At the r²SCAN+rVV10 level, tetragonal CrCu2S4 (P-42m) shows a NN Cr–S separation of 2.12 angstrom and a NN Cu–S separation of 2.25 angstrom. According to r²SCAN+rVV10, orthorhombic Sn2AgLiSe4 (Fmm2) has a NN Li–Se separation of 2.54 angstrom, a NN Ag–Se separation of 2.66 angstrom and a NN Sn–Se separation of 2.66 angstrom. At the r²SCAN level, orthorhombic Sn2GeAsP2 (Fmm2) shows a NN Ge–As separation of 2.51 angstrom and a NN Sn–P separation of 2.59 angstrom. At the r²SCAN level, HfZrTiNiPd3As4 (Pm) shows a NN Ni–As separation of 2.39 angstrom, a NN Pd–As separation of 2.46 angstrom, a NN Ti–As separation of 2.53 angstrom, a NN Zr–As separation of 2.72 angstrom and a NN Hf–As separation of 2.74 angstrom. According to r²SCAN, monoclinic ErTaO4 (erbium tantalate) (C2/c) has a NN Ta–O separation of 1.86 angstrom and a NN Er–O separation of 2.27 angstrom. According to r²SCAN, LaMgPd2Si2 (P-3m1) has a NN Pd–Si separation of 2.49 angstrom, a NN Mg–Pd separation of 2.73 angstrom and a NN La–Si separation of 3.21 angstrom. According to r²SCAN, tetragonal InTi5Sb2 (I4/mcm) has a shortest In–In bond length of 2.69 angstrom, a shortest Ti–Ti bond length of 2.69 angstrom and a NN Ti–Sb separation of 2.78 angstrom. According to r²SCAN, monoclinic Y6TeSe2S3 (C2/m) has a NN Y–S separation of 2.68 angstrom, a NN Y–Se separation of 2.95 angstrom and a NN Y–Te separation of 3.06 angstrom. At the r²SCAN level, orthorhombic Ir4CaBa2Ge4 (Cmcm) shows a NN Ir–Ge separation of 2.39 angstrom, a NN Ca–Ir separation of 3.02 angstrom and a NN Ba–Ge separation of 3.45 angstrom. According to r²SCAN+U, monoclinic CoYbB5O10 (P2_1/c) has a NN B–O separation of 1.34 angstrom, a NN Co–O separation of 2.04 angstrom and a NN Yb–O separation of 2.22 angstrom. According to r²SCAN+rVV10, monoclinic At2Cl (C2) has a NN At–Cl separation of 2.64 angstrom and a shortest At–At bond length of 3.01 angstrom. At the r²SCAN level, tetragonal Rh4TiLa2Ge3 (P-4m2) shows a NN Rh–Ge separation of 2.48 angstrom, a NN Ti–Rh separation of 2.55 angstrom and a NN La–Rh separation of 3.21 angstrom. At the r²SCAN+rVV10 level, triclinic C14H20N2S2 (P-1) shows a NN C–H separation of 1.08 angstrom, a NN C–N separation of 1.34 angstrom, a shortest C–C bond length of 1.39 angstrom and a NN C–S separation of 1.69 angstrom. At the r²SCAN level, monoclinic Zr3Y2Ge4 (P2_1/c) shows a NN Zr–Ge separation of 2.73 angstrom and a NN Y–Ge separation of 2.91 angstrom. According to r²SCAN, tetragonal AuAg3Sr (I4mm) has a NN Ag–Au separation of 2.70 angstrom, a shortest Ag–Ag bond length of 2.78 angstrom and a NN Sr–Au separation of 3.24 angstrom. At the r²SCAN level, monoclinic NbLiSiO5 (C2/c) shows a NN Si–O separation of 1.63 angstrom, a NN Li–O separation of 1.92 angstrom and a NN Nb–O separation of 1.95 angstrom.